[r²SCAN] YRh2PtB in P4/mmm, tetragonal: highest mode slope = 5.9 cm-1/GPa, highest mode Gruneisen parameter = 2.05, least Gruneisen parameter of modes from 50 cm-1 = 1.7, bulk modulus = 197 GPa
[r²SCAN] CuCrTeO6 in P4_2nm, tetragonal (remark: In frozen waves, with the same functional and other k-points, the mode nearest to the one at 33 cm⁻¹ lies at 56, so that frequency is doubtful): highest mode slope = 6.1 cm-1/GPa, highest mode Gruneisen parameter = 1.67, least Gruneisen parameter of modes from 50 cm-1 = -0.5, bulk modulus = 202 GPa
[r²SCAN] Zr5Sn3Si in P6_3/mcm, hexagonal: highest mode slope = 3.4 cm-1/GPa, highest mode Gruneisen parameter = 1.07, least Gruneisen parameter of modes from 50 cm-1 = 0.9, bulk modulus = 116 GPa
[r²SCAN] Na3Fe2S4 in Pnma: highest mode slope = 8.3 cm-1/GPa, highest mode Gruneisen parameter = 0.58, least Gruneisen parameter of modes from 50 cm-1 = -0.2, bulk modulus = 27 GPa
[r²SCAN] Heusler Co2HfSn: highest mode slope = 2.2 cm-1/GPa, highest mode Gruneisen parameter = 1.89, least Gruneisen parameter of modes from 50 cm-1 = 1.82, bulk modulus = 171 GPa
[r²SCAN] Ir4Si5 in P21/m: highest mode slope = 2.4 cm-1/GPa, highest mode Gruneisen parameter = 1.07, least Gruneisen parameter of modes from 50 cm-1 = 1.07, bulk modulus = 218 GPa